Calculated properties

According to r²SCAN, Cs3Mn3GaAsF9 in P2 has a unit cell volume of 578.7 Å³, a number of formula units Z of 2 and a volume per atom of 17.02 Å³.